First-principles data

Bi<sub>4</sub>MgSr<sub>2</sub>Zn [No. 119]; r2SCAN+rVV10; V<sub>zz</sub> at the Sr nucleus 0.82 ×10²¹ V/m²; η<sub>Q</sub>(Sr) 0.31; magnitude of C<sub>Q</sub>(Sr) 6.04 MHz; highest zero-field quadrupole resonance frequency of the Sr nuclei 0.999 MHz; V<sub>zz</sub> at the Mg nucleus -0.36 ×10²¹ V/m²; η<sub>Q</sub>(Mg) 0.00
IrLi<sub>4</sub>O<sub>6</sub>Rh [No. 5]; r2SCAN; V<sub>zz</sub> at the Rh nucleus -2.73 ×10²¹ V/m²; η<sub>Q</sub>(Rh) 0.58
La2FeSn4 [Amm2]; r2SCAN; V<sub>zz</sub> at the Fe nucleus -1.50 ×10²¹ V/m²; η<sub>Q</sub>(Fe) 0.25
CK<sub>3</sub>O<sub>8</sub>V [No. 8]; r2SCAN; V<sub>zz</sub> at the V nucleus 4.92 ×10²¹ V/m²; η<sub>Q</sub>(V) 0.53; magnitude of C<sub>Q</sub>(V) 6.19 MHz; highest zero-field quadrupole resonance frequency of the V nuclei 1.29 MHz; V<sub>zz</sub> at the C nucleus 2.88 ×10²¹ V/m²; η<sub>Q</sub>(C) 0.41
Ir<sub>3</sub>Zr [No. 194]; r2SCAN; V<sub>zz</sub> at the Zr nucleus -1.60 ×10²¹ V/m²; η<sub>Q</sub>(Zr) 0.00; magnitude of C<sub>Q</sub>(Zr) 6.80 MHz; highest zero-field quadrupole resonance frequency of the Zr nuclei 2.04 MHz
FeLaSi<sub>2</sub> [No. 166]; r2SCAN; V<sub>zz</sub> at the Si nucleus 0.83 ×10²¹ V/m²; η<sub>Q</sub>(Si) 0.08
SrGa [Cmcm]; r2SCAN; V<sub>zz</sub> at the Ga nucleus -4.90 ×10²¹ V/m²; η<sub>Q</sub>(Ga) 0.30; magnitude of C<sub>Q</sub>(Ga) 20.3 MHz; highest zero-field quadrupole resonance frequency of the Ga nuclei 10.3 MHz
barite-type O<sub>4</sub>PbS; r2SCAN; V<sub>zz</sub> at the Pb nucleus -9.59 ×10²¹ V/m²; η<sub>Q</sub>(Pb) 0.82; V<sub>zz</sub> at the S nucleus -0.72 ×10²¹ V/m²; η<sub>Q</sub>(S) 0.42; magnitude of C<sub>Q</sub>(S) 1.21 MHz; highest zero-field quadrupole resonance frequency of the S nuclei 0.621 MHz
Ni<sub>5</sub>P [No. 12]; r2SCAN; V<sub>zz</sub> at the P nucleus 1.75 ×10²¹ V/m²; η<sub>Q</sub>(P) 0.70
YMg4Cu [Cmmm]; r2SCAN; V<sub>zz</sub> at the Cu nucleus 1.73 ×10²¹ V/m²; η<sub>Q</sub>(Cu) 0.56; magnitude of C<sub>Q</sub>(Cu) 9.19 MHz; highest zero-field quadrupole resonance frequency of the Cu nuclei 4.83 MHz
Na2CaNpBr8 [P2/m]; r2SCAN+U; V<sub>zz</sub> at the Na nucleus 0.75 ×10²¹ V/m²; η<sub>Q</sub>(Na) 0.13; magnitude of C<sub>Q</sub>(Na) 1.88 MHz; highest zero-field quadrupole resonance frequency of the Na nuclei 0.945 MHz; V<sub>zz</sub> at the Ca nucleus -3.84 ×10²¹ V/m²; η<sub>Q</sub>(Ca) 0.34
CuF<sub>8</sub>In<sub>2</sub> [No. 12]; r2SCAN+U; V<sub>zz</sub> at the Cu nucleus 25.8 ×10²¹ V/m²; η<sub>Q</sub>(Cu) 0.21; magnitude of C<sub>Q</sub>(Cu) 137 MHz; highest zero-field quadrupole resonance frequency of the Cu nuclei 69.1 MHz; V<sub>zz</sub> at the In nucleus -6.28 ×10²¹ V/m²; η<sub>Q</sub>(In) 0.79
AgMn4Se8 [F-43m]; r2SCAN; V<sub>zz</sub> at the Ag nucleus 0.00 ×10²¹ V/m²; V<sub>zz</sub> at the Mn nucleus -0.70 ×10²¹ V/m²; η<sub>Q</sub>(Mn) 0.00; magnitude of C<sub>Q</sub>(Mn) 5.57 MHz; highest zero-field quadrupole resonance frequency of the Mn nuclei 1.67 MHz
Cl<sub>6</sub>CsHPd [No. 2]; r2SCAN+rVV10; V<sub>zz</sub> at the Cs nucleus 5.31 ×10²¹ V/m²; η<sub>Q</sub>(Cs) 0.51; magnitude of C<sub>Q</sub>(Cs) 0.440 MHz; highest zero-field quadrupole resonance frequency of the Cs nuclei 0.092 MHz; V<sub>zz</sub> at the H nucleus 0.53 ×10²¹ V/m²; η<sub>Q</sub>(H) 0.34
C<sub>12</sub>H<sub>9</sub>Cl<sub>5</sub>FeN<sub>3</sub>P<sub>3</sub> [No. 11]; r2SCAN+rVV10; V<sub>zz</sub> at the Fe nucleus 10.6 ×10²¹ V/m²; η<sub>Q</sub>(Fe) 0.31
BiGdO<sub>8</sub>Sr<sub>4</sub> [No. 10]; r2SCAN; V<sub>zz</sub> at the Gd nucleus 11.6 ×10²¹ V/m²; η<sub>Q</sub>(Gd) 0.15; magnitude of C<sub>Q</sub>(Gd) 355 MHz; highest zero-field quadrupole resonance frequency of the Gd nuclei 178 MHz; V<sub>zz</sub> at the Bi nucleus -50.4 ×10²¹ V/m²; η<sub>Q</sub>(Bi) 0.62
Br<sub>8</sub>Fe<sub>2</sub>Li [No. 2]; r2SCAN+U+rVV10; V<sub>zz</sub> at the Li nucleus 0.041 ×10²¹ V/m²; η<sub>Q</sub>(Li) 0.92; magnitude of C<sub>Q</sub>(Li) 0.040 MHz; highest zero-field quadrupole resonance frequency of the Li nuclei 0.022 MHz; V<sub>zz</sub> at the Fe nucleus 2.99 ×10²¹ V/m²; η<sub>Q</sub>(Fe) 0.58
Al<sub>2</sub>HfTi<sub>2</sub> [No. 127]; r2SCAN; V<sub>zz</sub> at the Hf nucleus 2.96 ×10²¹ V/m²; η<sub>Q</sub>(Hf) 0.00; magnitude of C<sub>Q</sub>(Hf) 241 MHz; highest zero-field quadrupole resonance frequency of the Hf nuclei 51.7 MHz; V<sub>zz</sub> at the Ti nucleus -4.27 ×10²¹ V/m²; η<sub>Q</sub>(Ti) 0.29
NbRu<sub>3</sub>Ta<sub>6</sub> [No. 11]; r2SCAN; V<sub>zz</sub> at the Nb nucleus 9.85 ×10²¹ V/m²; η<sub>Q</sub>(Nb) 0.02; magnitude of C<sub>Q</sub>(Nb) 76.2 MHz; highest zero-field quadrupole resonance frequency of the Nb nuclei 12.7 MHz
K5RhO4 [Pmmn]; r2SCAN; V<sub>zz</sub> at the Rh nucleus 9.12 ×10²¹ V/m²; η<sub>Q</sub>(Rh) 0.66
Ba2TmReO6 [Fm-3m]; r2SCAN; V<sub>zz</sub> at the Ba nucleus 0.00 ×10²¹ V/m²; V<sub>zz</sub> at the Tm nucleus 0.00 ×10²¹ V/m²; V<sub>zz</sub> at the Re nucleus 0.00 ×10²¹ V/m²; V<sub>zz</sub> at the O nucleus 2.54 ×10²¹ V/m²; η<sub>Q</sub>(O) 0.00; magnitude of C<sub>Q</sub>(O) 1.57 MHz
In<sub>2</sub>LaMg<sub>6</sub> [No. 123]; r2SCAN; V<sub>zz</sub> at the La nucleus 5.35 ×10²¹ V/m²; η<sub>Q</sub>(La) 0.00; magnitude of C<sub>Q</sub>(La) 26.6 MHz; highest zero-field quadrupole resonance frequency of the La nuclei 5.71 MHz; V<sub>zz</sub> at the In nucleus 6.14 ×10²¹ V/m²; η<sub>Q</sub>(In) 0.00
B<sub>4</sub>Os<sub>4</sub>U [No. 142]; r2SCAN; V<sub>zz</sub> at the B nucleus 0.54 ×10²¹ V/m²; magnitude of C<sub>Q</sub>(B) 0.534 MHz
SrC [C2/m]; r2SCAN+rVV10; V<sub>zz</sub> at the Sr nucleus -4.90 ×10²¹ V/m²; η<sub>Q</sub>(Sr) 0.92; magnitude of C<sub>Q</sub>(Sr) 36.2 MHz; highest zero-field quadrupole resonance frequency of the Sr nuclei 5.59 MHz; V<sub>zz</sub> at the C nucleus -6.38 ×10²¹ V/m²; η<sub>Q</sub>(C) 0.03